Compound & Symmetry & Case & Method & Remark & Result \\
\hline
wurtzite AlN & P63mc & Ga on Al's site next to S on N's site & r2SCAN & - & binding energy (positive if they attract) (Ga_Al(0) + S_N(+1) → Ga_Al–S_N(+1)) 0.15 eV; binding energy (positive if they attract) (Ga_Al(0) + S_N(0) → Ga_Al–S_N(0)) 0.27 eV \\
hafnium dioxide (HfO$_{2}$) & Pca2$_{1}$ & Zr–O complex (Zr$_{Hf}$–O$_{i}$) & HSE06 & - & binding energy (positive if they attract) (Fermi level at mid-gap) 0.03 eV; binding energy (positive if they attract) (between neutral defects) 0.03 eV \\
h-BN & P63/mmc & C on B's site next to a vacancy of N & PBE0 & C_B–v_N can rearrange into a lower defect & binding energy (positive if they attract) (C_B(+1) + v_N(+1) → C_B–v_N(+2)) -1.42 eV; binding energy (positive if they attract) (C_B(+1) + v_N(0) → C_B–v_N(+1)) 0.92 eV; binding energy (positive if they attract) (C_B(0) + v_N(0) → C_B–v_N(0)) 2.14 eV; binding energy (positive if they attract) (C_B(-1) + v_N(-1) → C_B–v_N(-2)) 4.00 eV \\
HZO (HfZrO$_{4}$) & Pc & Al–La complex (Al$_{Hf}$–La$_{Hf}$), ordered alloy & PBE0 & the host may rearrange around Al_Hf–La_Hf(0) & binding energy (positive if they attract) (Al_Hf(0) + La_Hf(0) → Al_Hf–La_Hf(0)) 1.60 eV \\
4H-silicon carbide & - & Ge–O complex (Ge$_{Si}$–O$_{i}$) & HSE06 & - & binding energy (positive if they attract) (Ge_Si(0) + O_i(+1) → Ge_Si–O_i(+1)) -0.22 eV; binding energy (positive if they attract) (Ge_Si(0) + O_i(0) → Ge_Si–O_i(0)) -0.11 eV; binding energy (positive if they attract) (Ge_Si(0) + O_i(-2) → Ge_Si–O_i(-2)) -0.12 eV \\
alpha-quartz silicon dioxide & P3$_{2}$21 & C–F complex (C$_{O}$–F$_{O}$) & r2SCAN & the host may rearrange around C_O–F_O(+3); C_O–F_O(+3) may not be converged & binding energy (positive if they attract) (C_O(+2) + F_O(+1) → C_O–F_O(+3)) -1.23 eV \\
monoclinic ZrO2 & P21/c & Hf on Zr's site next to interstitial O & HSE06 & - & binding energy (positive if they attract) (Hf_Zr(0) + O_i(+2) → Hf_Zr–O_i(+2)) 0.00 eV; binding energy (positive if they attract) (Hf_Zr(0) + O_i(0) → Hf_Zr–O_i(0)) -0.04 eV; binding energy (positive if they attract) (Hf_Zr(0) + O_i(-2) → Hf_Zr–O_i(-2)) 0.00 eV \\
wurtzite GaN & P63mc & F on N's site next to In on Ga's site & HSE06 & - & binding energy (positive if they attract) (Fermi level at the valence band's top) 0.10 eV; binding energy (positive if they attract) (Fermi level at mid-gap) 0.10 eV; binding energy (positive if they attract) (Fermi level at the conduction band's bottom) 0.76 eV; binding energy (positive if they attract) (between neutral defects) 0.76 eV \\